Calculated properties

* a-Hf0.59Al0.41O0.74N0.71: r2SCAN+rVV10 (remark: a learned potential made the glass) mean Born charge (Al) 2.90 e, mean Born charge (Hf) 4.66 e, mean Born charge (N) -3.02 e, mean Born charge (O) -2.47 e
* GaAl3P2Sb2(010) slab (No. 8), film 4.1 angstroms in thickness: r2SCAN+D3(BJ) computed band gap 1.97 eV
* rock-salt AgCl (No. 225): r2SCAN electron density of states mass 0.29 m_e, effective density of conduction states at 300 K 3.9e+18 per cm³, hole mass 0.85 m_e, hole density of states mass 6.6 m_e, effective density of valence states at 300 K 4.3e+20 per cm³, distance to the next valence band 0.00 eV
* a-Te49Si33Se18: r2SCAN+rVV10 (remark: a learned potential made the glass; this method failed its lab check; its conductivities tend to be low) Allen-Feldman thermal conductivity (100 K) 0.102 W/(m K), Allen-Feldman thermal conductivity (150 K) 0.110 W/(m K), Allen-Feldman thermal conductivity (200 K) 0.114 W/(m K), Allen-Feldman thermal conductivity (250 K) 0.116 W/(m K), Allen-Feldman thermal conductivity (400 K) 0.119 W/(m K), Allen-Feldman thermal conductivity (500 K) 0.120 W/(m K)